- MgRhBi₂ [P-3m1, No. 164]: r2SCAN formation enthalpy -0.28 eV/atom
- LAO (LaAlO₃) [P2₁/m, No. 11]: PBEsol formation enthalpy -3.29 eV/atom [experiment: La2Al2O6 (R-3c): formation enthalpy = -3588 kJ/mol (298 K)]
- magnesium boron nitride (Mg₃BN₃) [P4/mmm, No. 123]: PBEsol formation enthalpy -0.87 eV/atom
- BaLa₂Te₄ [Pnma, No. 62]: r²SCAN+rVV10 formation enthalpy -1.94 eV/atom
- Bi₂Sn₂S₅ [P-3m1, No. 164]: HSE06+D3 formation enthalpy -0.41 eV/atom
- Ni₅Al₆O₁₄ [P-1, No. 2]: r2SCAN formation enthalpy -2.42 eV/atom
- HoCo₂Ge₂ [I4/mmm, No. 139]: PBEsol formation enthalpy -0.67 eV/atom
- ScCuOS [R-3m]: PBEsol formation enthalpy -2.00 eV/atom
- TiMnFeBe [F-43m, No. 216]: r2SCAN formation enthalpy -0.07 eV/atom
- RbKAg2Br4 [I222]: r²SCAN+rVV10 formation enthalpy -1.17 eV/atom
- As₂O₂Te [I4/mmm, No. 139]: PBEsol formation enthalpy -0.47 eV/atom
- Sr₂SSe [P4/mmm, No. 123]: LDA formation enthalpy -2.36 eV/atom
- Mg₃RuGa₃Ge₂ [P-62m, No. 189]: r2SCAN formation enthalpy -0.21 eV/atom
- FeCl2 [C2/m]: r²SCAN+U+rVV10 formation enthalpy -1.22 eV/atom [experiment: FeCl2 (R-3m): formation enthalpy = -341.79 kJ/mol (298.15 K)]
- LaScCu₄ [P6/mmm, No. 191]: r2SCAN formation enthalpy -0.22 eV/atom
- Rh₃SnB [P4/mbm, No. 127]: r2SCAN formation enthalpy -0.45 eV/atom